URe₂ (#227) / GGA-PBEsol (remark: another spin order may be lower) / magnetic moment 0.66 μB/formula unit
CsGdO₂ (#194) / r²SCAN / magnetic moment 0.00 μB per formula unit
Cu2CdGeTeSe3 (Cm) / r²SCAN / total magnetic moment 0.00 μB/formula unit
ReB (#164) / r²SCAN / magnetic moment 0.00 μB per formula unit